Simulation summary

Calculations on hexagonal Ni2LaCaSb2 (space group No. 194) with PBEsol+DMFT at 600 K with a fixed double counting yield a magnetic ions' share of the states at the poorer edge of the gap by DMFT, taken as 0 if there is no gap or a wide band sets it of 0.0 % and an electronic heat capacity coefficient by DMFT of 8.4 mJ/(mol K²).
Calculations on half-Heusler PtHfGe (space group No. 216) with DFT-PBEsol yield a lowest optical phonon at the zone centre (negative if imaginary) of 173.0 cm⁻¹, a mean electronic relative permittivity of 16.85, a mean linear thermal expansion coefficient at 300 K of 6.699 10⁻⁶/K, a mean Grüneisen parameter at 300 K of 1.603, a heat capacity at constant pressure at 300 K of 72.09 J/(mol K) and an entropy at 298.15 K of 105.72 J/(mol K).
With DFT-PBEsol, we obtain for tetragonal Tl2CdTe4 (space group No. 82) a lowest optical phonon at the zone centre (negative if imaginary) of 36.63 cm⁻¹, a mean linear thermal expansion coefficient at 300 K of 8.839 10⁻⁶/K, a mean Grüneisen parameter at 300 K of 0.595, a heat capacity at constant pressure at 300 K of 172.27 J/(mol K) and an entropy at 298.15 K of 358.40 J/(mol K).
Calculations on cubic PbF2 (under an applied pressure of 15 GPa) with PET-OMAD-S (machine-learned potential) yield a lowest optical phonon at the zone centre (negative if imaginary) of 193.8 cm⁻¹, a mean linear thermal expansion coefficient at 300 K of 8.853 10⁻⁶/K, a mean Grüneisen parameter at 300 K of 1.473, a heat capacity at constant pressure at 300 K of 69.06 J/(mol K) and an entropy at 298.15 K of 93.99 J/(mol K). Experiment gives PbF2 (beta, Fm-3m) at ambient pressure a standard entropy of 114.4 J/(mol K) (298.15 K). Experiment gives PbF2 (cubic, Fm-3m) at ambient pressure a linear thermal expansion coefficient of 29 10⁻⁶/K (single crystal). Experiment gives PbF2 (fluorite, Fm-3m) at ambient pressure a Grüneisen parameter of 2.08 (thermal expansion data). Experiment gives PbF2 (β, Fm-3m) at ambient pressure a heat capacity of 17.75 cal/(mol K) (298 K).
With PET-OMAD-S (machine-learned potential), we obtain for In4As3Sb (space group I-42m) a lowest optical phonon at the zone centre (negative if imaginary) of 47.25 cm⁻¹, a mean linear thermal expansion coefficient at 300 K of 6.582 10⁻⁶/K, a mean Grüneisen parameter at 300 K of 0.749, a heat capacity at constant pressure at 300 K of 192.08 J/(mol K) and an entropy at 298.15 K of 324.96 J/(mol K).
With a learned potential, quasi-harmonic to first order, at constant pressure, on a structure that the potential relaxed and DFT didn't, we obtain for orthorhombic Ga3CdEr (space group No. 74) a heat capacity at constant pressure at 300 K by a learned potential of 125.0 J/(mol K).
Calculations on Sr2HgF6 (space group P-62m) with r2SCAN, harmonic yield a ratio of the lowest phonon gap's upper edge to its lower (1 if there is no gap) by r2SCAN of 1, a zero-point energy by r2SCAN of 38.0 meV per atom and a vibrational entropy at 298 K by r2SCAN of 266.4 J/(mol K).
With DFT-PBEsol, we obtain for δ-WN (space group P-6m2) an entropy at 298.15 K of 47.02 J/(mol K).
Calculations on hexagonal Sn3ZnZr5 (space group No. 193) with PBEsol, quasi-harmonic to first order, at constant pressure, with the electrons' part, if any yield a heat capacity at constant pressure at 300 K by PBEsol of 221.4 J/(mol K).
Calculations on triclinic CoLi3F5 (space group No. 2) with harmonic phonons (r2SCAN+U, with PBEsol+U's Born charges) yield a ratio of the lowest phonon gap's upper edge to its lower (1 if there is no gap) by r2SCAN+U of 1, a zero-point energy by r2SCAN+U of 55.5 meV per atom, a vibrational entropy at 298 K by r2SCAN+U of 188.1 J/(mol K) and a harmonic heat capacity at 298 K by r2SCAN+U of 186.3 J/(mol K).
Calculations on tetragonal Ru2PmP2 (space group No. 139) with PBEsol, quasi-harmonic to first order, at constant pressure yield a heat capacity at constant pressure at 300 K by PBEsol of 114.5 J/(mol K).
Calculations on alpha-GeTe (space group R3m) (at 1.5 GPa) with DFT-PBEsol yield an entropy at 298.15 K of 87.18 J/(mol K). In experiments on GeTe (R3m) at ambient pressure, the standard entropy is 89.2 J/(mol K) (298 K).